compound, space group, functional, result
perovskite praseodymium scandium oxide, -, DFT-r2SCAN, unit cell volume (20 atoms) 263.0 Å³
Bi₂Ba₅OSe, "P4/mmm, tetragonal", DFT-PBEsol, unit cell volume (Z = 1) 334.0 Å³
Nb₃Ag₂S₆Te, "Amm2, orthorhombic", DFT-PBEsol, unit cell volume (24 atoms) 452.8 Å³
CdMg₅YLa, "P4/mmm, tetragonal", GAM, unit-cell volume (Z = 1) 200.8 Å³
CsCl-type IrY, -, DFT-PBEsol, unit-cell volume 38.79 Å³; number of formula units Z 1; volume per atom 19.39 Å³
CdTl₂Se₄, "I-4, tetragonal", r2SCAN+rVV10, cell volume (14 atoms) 409.9 Å³
KC, "Immm, orthorhombic", DFT-HSE06, unit cell volume (Z = 4) 211.6 Å³; volume per atom 26.45 Å³
trigonal Te, P3221, DFT (LDA), cell volume V 94.30 Å³; number of atoms in the cell 3; volume per atom 31.43 Å³
Ag2Au6BiSb, C2, PET-OMAD-S (machine-learned potential), unit-cell volume (20 atoms) 373.7 Å³; volume per atom 18.69 Å³
K₃BAsP, "Cc, monoclinic", DFT-r2SCAN, cell volume V (Z = 4) 720.4 Å³; volume per atom 30.02 Å³
normal spinel magnesium aluminium oxide, -, DFT-PBEsol, unit cell volume (56 atoms) 532.5 Å³
NbAs (niobium monoarsenide), "I4₁md, tetragonal", DFT-PBEsol, unit cell volume (8 atoms) 137.1 Å³
Cs₅P₅Se₁₂, "P-4, tetragonal", SCAN, conventional cell volume (Z = 2) 1512 Å³; volume per atom 34.36 Å³
Be, P63/mmc, optB86b-vdW, unit cell volume (2 atoms) 15.80 Å³; volume per atom 7.900 Å³
Ta₂Sn₃Zn₂O₁₃, "P-1, triclinic", DFT-r2SCAN, volume of the unit cell (Z = 4) 940.0 Å³
MgNaP, "P6₃mc, hexagonal", DFT-PBEsol, volume of the unit cell (6 atoms) 147.3 Å³; volume per atom 24.54 Å³